crystal & space group & case & theory & remark & result \\
\hline
LuN3W & P21/m & - & LDA & - & orientationally averaged effective hole mass (harmonic average) 0.680 m0 \\
Pd4Sb4Zr3 & I-42m & - & r²SCAN & doubtful & orientationally averaged effective hole mass (harmonic average) 0.437 m0 \\
K3Te4V & I-43m & - & vdW-DF3-opt2 & - & orientationally averaged effective hole mass (harmonic average) 0.521 m0 \\
O8Si3Sn & Immm & - & GGA-PBEsol & - & orientationally averaged effective hole mass (harmonic average) 1.316 m0; Hill-averaged shear modulus G_H 149.4 GPa; Young's modulus E in the Hill approximation 375.2 GPa; ω_max(Γ) of the simulation cell 911.7 1/cm; polycrystalline Poisson's ratio ν (Hill average) 0.256; speed of sound (longitudinal, polycrystalline) 9.428 km/s \\
HgK2SiTe4 & I-42m & +1.5% [001] uniaxial strain, lateral dimensions fixed & r²SCAN & doubtful & orientationally averaged effective hole mass (harmonic average) 0.799 m0 \\
CIn2S & I-42d & - & TASK & - & orientationally averaged effective hole mass (harmonic average) 0.288 m0; median optical transition energy 6.064 eV \\
Cu2Se3Si & Cc & (010) biaxial strain, ε = -1.6% & r²SCAN & - & orientationally averaged effective hole mass (harmonic average) 0.308 m0; strain energy per atom 4.587 meV per atom; average in-plane stress (σ_xx + σ_yy)/2 (tensile > 0) -2.146 GPa \\
AsCa2CdSb & Cmc21 & - & GGA-PBEsol & - & orientationally averaged effective hole mass (harmonic average) 0.269 m0 \\
Ag2NaRbSe2 & P-3m1 & - & r²SCAN & - & orientationally averaged effective hole mass (harmonic average) 0.158 m0 \\
Pb2Te3 & C2/c & - & GGA-PBEsol & - & orientationally averaged effective hole mass (harmonic average) 0.183 m0 \\
HgLi4N2 & R-3m & - & r²SCAN & - & orientationally averaged effective hole mass (harmonic average) 1.169 m0 \\
Au3F2H4K3 & Cm & - & TASK & doubtful & orientationally averaged effective hole mass (harmonic average) 2.441 m0 \\
C4H9NO2Se & P-1 & ε_[010] = -1%, uniaxial & rVV10 & doubtful & orientationally averaged effective hole mass (harmonic average) 2.443 m0 \\
cesium tetrafluoroantimonate(III) (CsSbF4) & C2 & - & GGA-PBEsol & doubtful & orientationally averaged effective hole mass (harmonic average) 4.744 m0 \\
Cu4GeHg2S8Si & Pm & - & r²SCAN+rVV10 & - & orientationally averaged effective hole mass (harmonic average) 0.448 m0 \\
Mg4SSe6TeZn4 & Cm & - & r²SCAN & - & orientationally averaged effective hole mass (harmonic average) 0.406 m0 \\
chalcopyrite LiInS2 & I-42d & - & LDA & - & orientationally averaged effective hole mass (harmonic average) 0.597 m0 \\
platinum(IV) oxide (PtO2) & - & two-dimensional crystal & optB88-vdW & - & orientationally averaged effective hole mass (harmonic average) 2.694 m0; average in-plane Young's modulus of the sheet 131.2 N/m \\
Br3ClMoO & P1 & - & rev-vdW-DF2 & doubtful & orientationally averaged effective hole mass (harmonic average) 1.967 m0 \\
ClHK2O & P21/m & - & SCAN+rVV10 & doubtful & orientationally averaged effective hole mass (harmonic average) 3.605 m0 \\
Ag2AsS4Tl & I222 & - & GGA-PBEsol & - & orientationally averaged effective hole mass (harmonic average) 0.388 m0 \\
Al4As3In2P3 & P3m1 & - & optPBE-vdW & - & orientationally averaged effective hole mass (harmonic average) 0.258 m0 \\
Cd4STe3 & P-43m & - & GGA-PBEsol & - & orientationally averaged effective hole mass (harmonic average) 0.137 m0 \\
C34H44 & P-1 & at a pressure of 1.5 GPa & rVV10 & doubtful: the cell isn't fully relaxed & orientationally averaged effective hole mass (harmonic average) 5.855 m0 \\